First-principles data

K2Li2US4 (C2/m); r2SCAN; average Bader volume per K atom 22.0 Å³; average Bader volume per Li atom 3.4 Å³; average Bader volume per U atom 19.7 Å³; average Bader volume per S atom 35.1 Å³
ScBiSb2Se2Te4 (Pm, no. 6), +0.5% biaxial strain in the (010) plane; PET-MAD-S 1.6+D3(BJ) (machine-learned potential); frequency of the lowest Γ-point optical mode (negative values denote imaginary frequencies) 35.75 cm⁻¹
CdI2 (cadmium diiodide) (R-3m, no. 166), nanosheet, 4 layers; HSE06+D3; valence band maximum below the vacuum level 7.0 eV
La3Ru4Si12 (Cmce, no. 64); r2SCAN; E_f -0.6 eV per atom
Rb4IBr3 (Cmmm, no. 65); r2SCAN; r²SCAN energy gap without spin-orbit interaction 4.56 eV
Te2Se (P6_3mc, no. 186); r²SCAN+rVV10; directionally averaged hole effective mass (harmonic mean) 0.287 m0
PbBi2Te2Se2 (R-3m, no. 166); HSE06 with spin-orbit coupling; Eg (HSE06+SOC) 0.41 eV; signed inversion gap at the HSE06 level (positive if normal, negative if inverted) -0.47 eV; topological bandgap Eg,topo (HSE06) 0.41 eV
α-quartz SiO2 (P3221), F on O's site next to a vacancy of O; HSE06; metastable charge-state transition level (+2/+1) referenced to the VBM 1.11 eV; metastable charge-state transition level (+2/+1) under the CBM 6.67 eV